With r2SCAN, we obtain for ZrPtAg (space group I4mm, no. 107) a position of the reflectivity dip of 410 nm and a dip reflectance of 35 %. With WC, we obtain for D022 VNi₃ (space group I4/mmm, no. 139) (remark: doubtful: the average over energy may be far from the value at the Fermi level itself, and can even change the other way) a mean density of states in a window of roughly ±0.2 eV centred on E_F of 0.671 states/eV per atom. Calculations on Ag₂PbSnO₄ (space group P6̄m2, no. 187) with r2SCAN yield a unit cell dimension a of 3.943 Å, a lattice constant c of 9.953 Å, a mass per unit volume of 7.505 g/cm³ and a nearest-neighbor distance averaged over all atoms of 2.170 Å. With r2SCAN+rVV10, we obtain for InGaP₂(100) (P4̄m2) [zincblende (110)] on top of AgAlSe₂(110) (I4̄2d), lattice match 2 a work of separation W_sep of 0.60 J m-2, a minimum film–substrate interatomic distance of 2.30 Å and a potential step due to the interface dipole of -0.07 eV. Calculations on a-Ge₀.₄S₀.₃₇Si₀.₂₃ with r2SCAN+rVV10 (remark: a learned potential made the glass; this method failed its lab check; its conductivities tend to be low) yield a κ_AF(600 K) of 0.289 W/m·K. Calculations on D022 TaPt3 (space group I4/mmm) with BEEF-vdW yield a heat of formation of -0.7 eV/atom. With HSE06+SOC, we obtain for PdBr₂ (space group C2/c, no. 15) a thermoelectric power of the undoped crystal along its lowest-resistivity direction at 900 K of -907 μV/K, an undoped Seebeck coefficient along the second-best conducting direction at 900 K of -762 μV/K and a Seebeck coefficient S of the undoped material at 900 K along the principal axis of lowest conductivity of 560 μV/K. Calculations on BaAg2AlS4 (space group I-42m) with HSE06 yield a mean density of states in a window of roughly ±0.2 eV centred on E_F of 0.327 states/eV per atom. With r2SCAN, we obtain for Cu₂AuBeZn (space group I4mm, no. 107) an average volume per atom of 12 Å^3/atom. Calculations on KU(PO₄)₂ (space group R3̄, no. 148) with r2SCAN+U yield a minimum P–O interatomic distance of 1.48 Å, a minimum U–O interatomic distance of 2.15 Å and a minimum K–O interatomic distance of 3.03 Å. Calculations on K₃TlPu₂Se₆ (space group C2/m, no. 12) with r2SCAN+rVV10 yield a m_e* at 3° from a of 5.2 m0 and a b-axis electron effective mass of 16 m0. Calculations on InSiS3 (space group P-31m) with Boltzmann equation in r2SCAN+rVV10 yield a proportion of κ_L due to wave-like phonon tunnelling at 300 K (Boltzmann equation, r2SCAN) of 2.67 %, a r2SCAN Boltzmann-transport lattice thermal conductivity anisotropy (highest/lowest direction) at 300 K of 3.24, a r2SCAN BTE phonon thermal conductivity κ_ph in the direction of poorest heat conduction at 300 K of 2.13 W/m·K, an average phonon linewidth-to-frequency ratio at 300 K from the Boltzmann transport equation with r2SCAN of 1.87 % and an average κ_lat (r2SCAN+vdW, 300 K) of 5.3 W/m·K. Calculations on sulvanite-type Cu₃NbTe₄ with r2SCAN+rVV10 yield a mass per unit volume of 6.40 g/cm³ and an atomization energy per atom of 3.98 eV/atom. Calculations on Hf₃Cu₄Si₂ (space group P6̄2m, no. 189) with r2SCAN (remark: metallic, and in good metals electrons carry most of the heat) yield a κ_el at 300 K from the Wiedemann–Franz relation of 14 W/m·K, a B/G of 1.79, a longitudinal sound velocity v_L of 5.18 km/s, a shear wave velocity of 2.93 km/s, an average sound velocity of 3.26 km/s, a characteristic Debye temperature Θ of 394 K and a κ_ph,min of 1.0 W/m·K. Calculations on Ba2UTiTe7 (space group Pnma) with r2SCAN+rVV10 yield a Ba 5d projected DOS at the Fermi level (states/eV per Ba atom) of 0.059, a U 6d projected DOS at the Fermi level (states/eV per U atom) of 0.088, a U 5f projected DOS at the Fermi level (states/eV per U atom) of 0.90, a Ti 3d projected DOS at the Fermi level (states/eV per Ti atom) of 0.83, a Te 5s projected DOS at the Fermi level (states/eV per Te atom) of 0.008 and a Te 5p projected DOS at the Fermi level (states/eV per Te atom) of 0.17. Calculations on the (100) facet of rock salt HfN with r2SCAN yield a molecular H₂O adsorption energy (DFT, r2SCAN) of -0.84 eV.